r²SCAN+rVV10 predicts that UInFeSe3 (No. 63) has a nearest neighbours (Fe–Se) of 2.43 Å, a nearest neighbours (U–Se) of 2.84 Å and a nearest neighbours (In–Se) of 3.23 Å.

r²SCAN+rVV10 predicts that MoWZrO8 (No. 156) has a nearest neighbours (Mo–O) of 1.70 Å, a nearest neighbours (W–O) of 1.72 Å and a nearest neighbours (Zr–O) of 2.08 Å.

r²SCAN+rVV10 gives C4H5N3S (No. 2) a nearest neighbours (H–N) of 1.03 Å, a nearest neighbours (C–H) of 1.08 Å, a nearest neighbours (C–N) of 1.17 Å and a nearest neighbours (C–S) of 1.75 Å.

r²SCAN gives Na2Ba4Tc2O11 (Amm2) a nearest neighbours (Tc–O) of 1.75 Å, a nearest neighbours (Na–O) of 2.21 Å and a nearest neighbours (Ba–O) of 2.69 Å.

r²SCAN predicts that GaBiO3 (No. 14) has a nearest neighbours (Ga–O) of 1.88 Å and a nearest neighbours (Bi–O) of 2.16 Å.

r²SCAN+U gives InAlCr2O6 (R3) a nearest neighbours (Al–O) of 1.90 Å, a nearest neighbours (Cr–O) of 1.97 Å and a nearest neighbours (In–O) of 2.07 Å.

r²SCAN gives La3Al4Ge2 (C2/m) a nearest neighbours (Al–Ge) of 2.50 Å and a nearest neighbours (La–Al) of 3.31 Å.

r²SCAN gives Nb2Bi5O12 (No. 12) a nearest neighbours (Nb–O) of 1.96 Å and a nearest neighbours (Bi–O) of 2.27 Å.

r²SCAN predicts that ZnMg2Ca3 (No. 63) has a nearest neighbours (Mg–Zn) of 2.90 Å and a nearest neighbours (Ca–Zn) of 3.04 Å.

r²SCAN predicts that PtSrP2 (No. 10) has a nearest neighbours (P–P) of 2.25 Å, a nearest neighbours (Pt–P) of 2.39 Å and a nearest neighbours (Sr–P) of 3.02 Å.

r²SCAN+rVV10 predicts that Pu3MnNa4Se8 (No. 166) has a nearest neighbours (Mn–Se) of 2.78 Å, a nearest neighbours (Pu–Se) of 2.87 Å and a nearest neighbours (Na–Se) of 2.97 Å.

r²SCAN predicts that MnCr2V8 (No. 12) has a nearest neighbours (V–Cr) of 2.46 Å and a nearest neighbours (V–Mn) of 2.47 Å.